Within r²SCAN, Au3 Ba2 Ga1 Sn4 (P4̄m2, no. 115) is found to have a C_abs/V of a small sphere in water (400–700 nm) of 17 μm²/μm³ and a C_abs/V of a small sphere in water (700–1350 nm) of 6.5 μm²/μm³.
B1 Sc6 Sn2 (Fm3̄m, no. 225) was studied in r²SCAN, where its C_abs/V of a small sphere in water (400–700 nm) equals 15 μm²/μm³ and its C_abs/V of a small sphere in water (700–1350 nm) equals 5.4 μm²/μm³.
Within r²SCAN, Ge3 Ir4 Y2 Zr1 (P4̄m2, no. 115) is found to have a C_abs/V of a small sphere in water (400–700 nm) of 11 μm²/μm³ and a C_abs/V of a small sphere in water (700–1350 nm) of 6.2 μm²/μm³.
Ag5 La2 Mg5 (Pmmm, no. 47) was studied in r²SCAN, where its C_abs/V of a small sphere in water (400–700 nm) equals 29 μm²/μm³ and its C_abs/V of a small sphere in water (700–1350 nm) equals 4.5 μm²/μm³.
Within r²SCAN, B2 Gd1 Rh3 (P6/mmm, no. 191) is found to have a C_abs/V of a small sphere in water (400–700 nm) of 17 μm²/μm³ and a C_abs/V of a small sphere in water (700–1350 nm) of 4.5 μm²/μm³.
Within r²SCAN, Ge4 La3 Ni4 (Immm, no. 71) is found to have a C_abs/V of a small sphere in water (400–700 nm) of 19 μm²/μm³ and a C_abs/V of a small sphere in water (700–1350 nm) of 7.5 μm²/μm³.
Within r²SCAN, Co1 Rh4 V4 (I4/mmm, no. 139) is found to have a C_abs/V of a small sphere in water (400–700 nm) of 6.4 μm²/μm³ and a C_abs/V of a small sphere in water (700–1350 nm) of 2.6 μm²/μm³.
Al1 Au5 Bi1 (P4/mmm, no. 123) was studied in r²SCAN, where its C_abs/V of a small sphere in water (400–700 nm) equals 19 μm²/μm³ and its C_abs/V of a small sphere in water (700–1350 nm) equals 2.3 μm²/μm³.